{"compound": "Pt7Ag2", "space_group": "P-31m", "method": "EAM (force field)", "cell volume per atom [Å3/atom]": 15}
{"compound": "RbHgSb", "space_group": "P63/mmc", "method": "r2SCAN+rVV10", "ε′(633 nm)": 13, "imaginary part of the relative permittivity at 633 nm": 5.8}
{"compound": "BaP2TeO8", "space_group": "R32", "method": "r2SCAN+SOC", "valence-band spin-splitting energy [meV]": 0.00, "magnitude of the conduction-band spin splitting [meV]": 47, "conduction band spin splitting parameter α_c [eV Å]": 0.31}
{"compound": "NaHg", "space_group": "Cmcm", "method": "r2SCAN", "ε′(633 nm)": -8.5, "imaginary part of the relative permittivity at 633 nm": 3.2}
{"compound": "V2Co3Si", "space_group": "P63/mmc", "method": "r2SCAN", "DOS at E_F [per eV per atom]": 0.86}
{"compound": "titanium triselenide (TiSe3)", "space_group": "P21/m", "method": "HSE06+SOC", "conductivity-to-relaxation-time ratio (undoped, most conductive direction, 300 K) [×10¹⁸ per Ω m s]": 0.0012, "conductivity-to-relaxation-time ratio (undoped, most conductive direction, 600 K) [×10¹⁸ per Ω m s]": 0.30, "conductivity-to-relaxation-time ratio (undoped, most conductive direction, 900 K) [×10¹⁸ per Ω m s]": 2.4, "undoped electrical conductivity normalised by relaxation time τ (second principal axis, 300 K) [×10¹⁸ per Ω m s]": 0.00026, "undoped electrical conductivity normalised by relaxation time τ (second principal axis, 600 K) [×10¹⁸ per Ω m s]": 0.070, "undoped electrical conductivity normalised by relaxation time τ (second principal axis, 900 K) [×10¹⁸ per Ω m s]": 0.63}
{"compound": "film of F-43m AlSb(110) on P-4m2 CdZnTe2(112) [zincblende (110)]", "method": "r2SCAN+rVV10 with dielectric-dependent hybrid r2SCAN band edges", "remark": "not checked against measurements", "ΔE_v (AlSb relative to CdZnTe2) [eV]": 0.40, "ΔE_c (AlSb relative to CdZnTe2) [eV]": 0.27}
{"compound": "CsCl-type RuSi", "space_group": "Pm-3m", "system": "+1.12% shear strain between [110] and [001]", "method": "PBEsol", "lowest q = 0 optical phonon frequency ν_opt (minus sign if imaginary) [1/cm]": 225.7}
{"compound": "manganese disulfide (MnS2)", "space_group": "P-3m1", "method": "r2SCAN+rVV10", "ratio of bulk to shear moduli (K/G)": 1.49, "longitudinal speed of sound [km/s]": 4.42, "transverse acoustic velocity [km/s]": 2.63, "mean acoustic wave velocity [km/s]": 2.91, "Debye characteristic temperature [K]": 329, "minimum phonon thermal conductivity [W/m-K]": 0.78}
{"compound": "KAcSeTe", "space_group": "R3m", "system": "neutral tellurium vacancy, simulation box of 28 atoms", "method": "SCAN+rVV10", "total spin magnetic moment of the cell [μ_B]": 0.000, "largest atomic spin magnetic moment [μ_B]": 0.000}
{"compound": "zirconium tetrafluoride (ZrF4)", "space_group": "P21/c", "system": "hydrogen at an interstitial site", "method": "r2SCAN with HSE06 band edges", "ZPL energy for hole capture by the 0 charge state [eV]": 6.39, "E_rel (h⁺ capture at q = 0) [eV]": 1.28, "mean phonon energy E_ph for capture of a hole by the 0 charge state [meV]": 83, "lower bound on the electron–phonon coupling strength (Huang–Rhys S) for hole capture at defect charge 0": 15.4, "classical activation barrier to radiationless hole capture at a centre of charge 0 [eV]": 5.09, "vertical emission energy for radiative hole capture by the 0 state [eV]": 5.11}
{"compound": "KMo3S3", "space_group": "P63/m", "system": "electrons", "method": "HSE06+SOC", "thermoelectric power at 600 K and a carrier density of 1e+18 cm⁻³ [μV K⁻¹]": -2, "thermoelectric power at 600 K and a carrier density of 1e+19 cm⁻³ [μV K⁻¹]": -4, "thermoelectric power at 600 K and a carrier density of 1e+20 cm⁻³ [μV K⁻¹]": -10}